Simulation summary

Na2Ca3PaSe6 (#12)
functional: HSE06
calculated band gap: 2.30 eV

D019 Mn3Ga (P63/mmc)
functional: r2SCAN
absorption of a small sphere in water (400 to 700 nm): 15 μm²/μm³
absorption of a small sphere in water (700 to 1350 nm): 6.0 μm²/μm³

Ba7SrPd3 (#8)
functional: r²SCAN+rVV10
energy of formation: -0.34 eV per atom

YScO2Se (P21/m), F on O's site, site 2e at 0.97 0.25 0.1, in the growth that favours it most
functional: r²SCAN with HSE06 band edges
remark: further charges may be stable
formation energy with Fermi level at valence band top (charge +1): -2.07 eV
formation energy with Fermi level at valence band top (charge 0): 0.81 eV